{"formula": "Sr2TiBiO6", "sg": "P4/mmm", "xc": "PBE", "unit cell volume [Å³]": 145.2, "number of atoms in the cell": 10, "volume per atom [Å³]": 14.52}
{"formula": "rock-salt HfN", "sg": "Fm-3m", "xc": "PBE", "unit cell volume (8 atoms) [Å³]": 93.51}
{"formula": "Ca3EuCl4F4", "sg": "P4mm", "xc": "r²SCAN", "unit cell volume [Å³]": 212.2, "number of atoms in the cell": 12}
{"formula": "zirconium cobalt silicide (ZrCo6Si6)", "sg": "P6/mmm", "xc": "PBEsol", "unit cell volume [Å³]": 152.2, "number of formula units Z": 1}
{"formula": "La2Sc2SnSi", "sg": "I4mm", "xc": "PET-OMAD-S (machine-learned potential)", "unit cell volume [Å³]": 314.9, "number of atoms in the cell": 12}
{"formula": "Li3CuH5", "sg": "P4/mbm", "xc": "r²SCAN", "unit cell volume [Å³]": 151.2, "number of formula units Z": 2, "volume per atom [Å³]": 8.400}
{"formula": "WSn2S2Se4", "sg": "P3m1", "xc": "rev-vdW-DF2", "unit cell volume (Z = 1) [Å³]": 209.0, "volume per atom [Å³]": 23.22}
{"formula": "In5PAs2Sb2", "sg": "C2/m", "xc": "PET-OMat-S (machine-learned potential)", "unit cell volume [Å³]": 507.5, "number of formula units Z": 2}